Computed values

crystal & space group & system & theory & remark & result & measured \\
\hline
Ti2BiS & R3m & - & r2SCAN & - & DOS(EF) (with SOC) 0.78 per eV per atom & - \\
Mg2MnO4 & Cmmm & - & r2SCAN+U & - & energy above the ground-state hull 9 meV atom⁻¹; mass density 3.86 g/cm³ & Mg2MnO4 (Fd-3m): density 3630 kg/m³ \\
MgYRhCu & F-43m & - & r2SCAN & - & mass density 6.479 g/cm³; avg. NN distance rNN 2.855 Å; cell length a 6.594 Å; average nearest-neighbor distance at the 8-coordinate Rh site 2.855 Å & - \\
Mn4Rh2As3 & #38 & - & r2SCAN & - & total magnetic moment per atom 0.95 μ_B/atom & - \\
CuAlP2Se6 & P312 & - & r2SCAN+rVV10 & - & sliding energy barrier 1.36 meV/Å² & - \\
zircon-type YAsO4 & I41/amd & - & r2SCAN & - & shear modulus 59 GPa; Young's modulus 156 GPa & - \\
RbNaAsH & #156 & - & r2SCAN+rVV10 & - & energy above the ground-state hull 2 meV atom⁻¹; cohesion energy 2.29 eV atom⁻¹; mass density 2.96 g/cm³ & - \\
ZrCoNiSn & #216 & - & r2SCAN & - & density of states at the Fermi level 0.41 per eV per atom & - \\
Na5Co2S4Br & Imm2 & Te substituting for S, 1 in 12 & PBEsol+DMFT & - & largest long-lived d-shell local moment in the paramagnetic state 2.820 μB; max. d-shell μ_inst 2.858 μB & - \\
Ca2Ag3Au5P4 & #6 & - & HSE06 & doubtful: it includes the strain energy of another functional's geometry & E_form -0.33 eV atom⁻¹ & - \\
CsIn3Cl8 & P-3m1 & - & r2SCAN+rVV10 & - & mh (∥ ab) 4.0 mₑ; c-axis hole effective mass 24 mₑ & - \\
HgZnSSe & #160 & -1.5% (0001) biaxial strain, out-of-plane dimension fixed & PBEsol & without LO-TO splitting & ω_max(Γ) 305 cm-1 & - \\